{"compound": "Ti5Si3 on Si(110), with segregated Y", "method": "r2SCAN", "interfacial energy per unit area (γ_int) [J/m2]": 0.10}
{"compound": "LaCu2 contact to 6H-SiC (0001)", "method": "r2SCAN", "interfacial energy per unit area (γ_int) [J/m2]": 1.27}
{"compound": "InBi contact to diamond (001)", "method": "r2SCAN", "interfacial energy per unit area (γ_int) [J/m2]": 4.44}
{"compound": "BaGe on β-Ga2O3(001)", "method": "r2SCAN", "interfacial energy per unit area (γ_int) [J/m2]": -1.97}
{"compound": "NiSi2 on AlGaAs2(001)", "method": "r2SCAN", "interfacial energy per unit area (γ_int) [J/m2]": 0.41}
{"compound": "Sr contact to Ge (111)", "method": "r2SCAN", "interfacial energy per unit area (γ_int) [J/m2]": -2.24}
{"compound": "VP4 contact to ZnO (000-1)", "method": "r2SCAN", "interfacial energy per unit area (γ_int) [J/m2]": 0.98}
{"compound": "Rh2Si contact to AlAs (110)", "method": "r2SCAN", "interfacial energy per unit area (γ_int) [J/m2]": 0.616}
{"compound": "Nb4N5 contact to Ga2AsSb (001)", "method": "r2SCAN", "interfacial energy per unit area (γ_int) [J/m2]": 1.48}
{"compound": "VPt2 contact to β-Ga2O3 (-201)", "method": "r2SCAN", "interfacial energy per unit area (γ_int) [J/m2]": 1.65}
{"compound": "Er3Si5 contact to Ge (110)", "method": "r2SCAN", "interfacial energy per unit area (γ_int) [J/m2]": 0.15}
{"compound": "Ni3Ge contact to AlSb (001)", "method": "r2SCAN", "interfacial energy per unit area (γ_int) [J/m2]": 0.90}
{"compound": "Ni3Si contact to diamond (111)", "method": "r2SCAN", "interfacial energy per unit area (γ_int) [J/m2]": 2.66}
{"compound": "IrSn contact to InGaP2 (110)", "method": "r2SCAN", "interfacial energy per unit area (γ_int) [J/m2]": 0.47}
{"compound": "YGa6 on GaAs(001)", "method": "r2SCAN", "interfacial energy per unit area (γ_int) [J/m2]": 0.27}
{"compound": "Mg contact to CdS (000-1)", "method": "r2SCAN", "interfacial energy per unit area (γ_int) [J/m2]": -1.49}
{"compound": "MoSi2 on InGaP2(110)", "method": "r2SCAN", "interfacial energy per unit area (γ_int) [J/m2]": 1.71}
{"compound": "Ta3Sn on CdZnTe2(001)", "method": "r2SCAN", "interfacial energy per unit area (γ_int) [J/m2]": 1.08}
{"compound": "WIr on ZnS(001)", "method": "r2SCAN", "interfacial energy per unit area (γ_int) [J/m2]": 1.75}
{"compound": "Ru contact to InP (110)", "method": "r2SCAN", "interfacial energy per unit area (γ_int) [J/m2]": 0.80}
{"compound": "Er contact to InAs (110)", "method": "r2SCAN", "interfacial energy per unit area (γ_int) [J/m2]": -3.68}
{"compound": "Tm on InAs(110)", "method": "r2SCAN", "interfacial energy per unit area (γ_int) [J/m2]": -2.94}
{"compound": "Y2C contact to AlN (0001)", "method": "r2SCAN", "interfacial energy per unit area (γ_int) [J/m2]": 0.97}
{"compound": "Pt2Ge on O-terminated diamond(001)", "method": "r2SCAN", "interfacial energy per unit area (γ_int) [J/m2]": -0.55}